Eu2Co(SO4)2(TeO3)2 (space group P-1)
functional: r2SCAN+U
average volume per atom: 14 A^3/atom